orthorhombic C1 Ga1 Ta1 (Pma2) was studied in r²SCAN, where its magnetic moment equals 0.00 μB per formula unit. monoclinic Fe5 Ni2 Sb16 Zn1 (P2/m) was studied in r²SCAN, where its magnetic moment equals 0.00 μB per formula unit.